Simulation summary

## orthorhombic Gd2Pd2Rh4Tm3 (Pbam)
PBE+U results
unit cell volume (22 atoms): 446.4 Å³

## LaPtBN (P4/nmm)
DFT-r2SCAN results
volume of the conventional unit cell (8 atoms): 115.8 Å³
volume per atom: 14.48 Å³